DFT-r2SCAN gives La2Rh2Zn15 (R-3m) a unit cell volume (hexagonal axes) of 921.1 Å³ and a number of atoms in the cell of 57.